{"compound": "B2NAs", "space_group": "P-6m2", "method": "rVV10", "volume of the conventional unit cell [Å³]": 55.77, "number of formula units Z": 1}
{"compound": "LaRhO3", "space_group": "Pnma", "method": "BEEF-vdW", "unit cell volume [Å³]": 260.4, "number of formula units Z": 4}
{"compound": "BaAgSF", "space_group": "P4/nmm", "method": "r²SCAN", "volume of the unit cell (Z = 2) [Å³]": 168.8}
{"compound": "CoPSe", "space_group": "P213", "method": "PBEsol+U", "cell volume V (12 atoms) [Å³]": 169.4}